Simulation summary

r²SCAN gives copper chromium diselenide in R3m an upper-bound estimate of the polarization reversal barrier E_b of 211 meV/atom, an upper bound to the double-well depth of the polar distortion of 67.9 meV/atom, an upper limit on the intrinsic ferroelectric switching field E_sw of 286 MV/cm and a total-energy difference E(nonpolar reference) − E(polar) of 67.9 meV/atom.